crystal, space group, theory, result
orthorhombic CaCl2, Pnnm, r2SCAN+rVV10, electron effective mass along c 0.62 m₀; effective mass of electrons along the crystallographic b axis 1.3 m₀; electron effective mass along the a axis 1.3 m₀
BaPaBr6, C2/m, r2SCAN+rVV10, electron effective mass along an axis tilted 3 degrees from [101] 4.3 m₀; electron effective mass along [10−1] 13 m₀; effective mass of electrons along the crystallographic b axis 31 m₀
ErMoO4Cl, C2/m, DFT (r2SCAN), m_e* (24° from [100]) 1.2 m₀; effective mass of electrons along the crystallographic b axis 1.5 m₀; electron mass 24° off the ab-plane normal 2.1 m₀
Ca2PbHfO6, P21/c, DFT (r2SCAN), effective mass of electrons along the crystallographic b axis 0.54 m₀; electron mass 14° off the ab-plane normal 0.55 m₀; m_e* (14° from [100]) 0.76 m₀
SrCaMnS3, Cmcm, DFT (r2SCAN), electron effective mass along the a axis 0.51 m₀; effective mass of electrons along the crystallographic b axis 0.81 m₀; electron effective mass along c 0.94 m₀
Fr2NaGa3F12, R-3m, DFT (r2SCAN), electron effective mass in the ab plane 0.47 m₀; electron effective mass along c 0.52 m₀
C14H14N4O2, P-1, r2SCAN+rVV10, electron effective mass perpendicular to the bc plane 6.2 m₀; effective mass of electrons along the crystallographic b axis 9.4 m₀; out-of-plane (⊥ ab) electron effective mass m* 27 m₀
LiAgF4, C2/m, DFT (r2SCAN), effective mass of electrons along the crystallographic b axis 0.56 m₀; electron effective mass along an axis tilted 20 degrees from [101] 1.5 m₀; electron effective mass along an axis tilted 14 degrees from [10−1] 40 m₀
CdNiCl4, C2/m, r2SCAN+U+rVV10, effective mass of electrons along the crystallographic b axis 2.4 m₀; electron effective mass along the a axis 42 m₀
RbLi2As, Pmmn, r2SCAN+rVV10, effective mass of electrons along the crystallographic b axis 0.22 m₀; electron effective mass along c 0.25 m₀; electron effective mass along the a axis 0.37 m₀
C6H24F2N12O10P2, P1, r2SCAN+rVV10, m_e* (4° from [100]) 6.8 m₀; effective electron mass at 5° to the c direction 18 m₀
SnICl, Pnma, r2SCAN+rVV10, effective mass of electrons along the crystallographic b axis 0.25 m₀; electron effective mass along c 0.65 m₀; electron effective mass along the a axis 2.7 m₀
GdCrOS2, C2/m, DFT (r2SCAN), electron effective mass along c 0.79 m₀; effective mass of electrons along the crystallographic b axis 5.6 m₀
Ag2SbO4, P4122, DFT (r2SCAN), electron effective mass in the ab plane 25 m₀; electron effective mass along c 4.7 m₀
K6AuBr5, C2/m, r2SCAN+rVV10, electron mass 20° off the ab-plane normal 1.2 m₀; m_e* (20° from [100]) 1.6 m₀; effective mass of electrons along the crystallographic b axis 1.8 m₀
La3SiN3Se2, R-3, DFT (r2SCAN), electron effective mass in the ab plane 2.3 m₀; electron effective mass along c 3.3 m₀
FeHfBr6, C2/c, r2SCAN+U+rVV10, electron effective mass along the a axis 3.3 m₀; effective mass of electrons along the crystallographic b axis 6.3 m₀
Cs2KVOF5, I4mm, r2SCAN+U, electron effective mass in the ab plane 9.8 m₀; electron effective mass along c 13 m₀
β1-K2ThF6, -, DFT (r2SCAN), electron effective mass in the ab plane 13 m₀; electron effective mass along c 3.4 m₀
AgCuHgGeS4, I-4, DFT (r2SCAN), electron effective mass in the ab plane 0.094 m₀; electron effective mass along c 0.11 m₀
C15H19NO2, P-1, r2SCAN+rVV10, electron effective mass along an axis tilted 5 degrees from [111] 8.8 m₀; electron effective mass along an axis tilted 13 degrees from [11−1] 10 m₀; electron effective mass along an axis tilted 16 degrees from [1−10] 24 m₀
Ba8As4OF2, I4/mmm, r2SCAN+rVV10, electron effective mass in the ab plane 0.39 m₀
YInCl4, C2/c, r2SCAN+rVV10, effective mass of electrons along the crystallographic b axis 1.4 m₀; electron effective mass along c 1.7 m₀; electron effective mass perpendicular to the bc plane 5.0 m₀
Cs3Bi2Cl9, P-3m1, r2SCAN+rVV10, electron effective mass in the ab plane 0.54 m₀; electron effective mass along c 1.1 m₀